Simulation summary

According to r²SCAN, La3MgP2N6 in P-3m1 has a 5d orbital population per La atom (occupied states) of 1.4, a centre of gravity of the occupied La 5d states with respect to the Fermi energy of -3.07 eV, a 4f orbital population per La atom (occupied states) of 0.2, a centre of gravity of the occupied La 4f states with respect to the Fermi energy of -2.08 eV, a 3p orbital population per P atom (occupied states) of 1.8 and a centre of gravity of the occupied P 3p states with respect to the Fermi energy of -4.60 eV.
According to r²SCAN+rVV10, a film of orthorhombic BaCu2Se2(100) on tetragonal Si3Ge(210) [diamond structure (310)] has a work of separation W_sep of 1.53 J m⁻², a shortest nearest-neighbor distance across the interface of 2.26 Å and an interface dipole of 0.0241 eV.
At the r²SCAN level, Mg3In in Pmmm shows an ε1 at 633 nm of -33 and an imaginary part of the relative permittivity at 633 nm of 19.
At the r²SCAN level, ZnCo3Mn2 in Cmmm shows a R at λ = 450 nm of 53 %, a R at λ = 550 nm of 49 %, a R at λ = 633 nm of 47 % and a R at λ = 650 nm of 48 %.